crystal & space group & theory & result \\
\hline
Mg4ZrTi3O12 & P-1 & MACE-MPA-0 (machine-learned potential) & unit cell volume 211.4 Å³; number of atoms in the cell 20; volume per atom 10.57 Å³ \\
hexagonal Nd2Al3Si & P6/mmm & r²SCAN & unit cell volume 275.0 Å³; number of formula units Z 2 \\
ordoñezite (ZnSb2O6) & - & PBE+D3 & unit cell volume (18 atoms) 208.6 Å³ \\
monoclinic Y2TiMnGa2B & Cm & HSE & unit cell volume 274.6 Å³; number of atoms in the cell 14; volume per atom 19.62 Å³ \\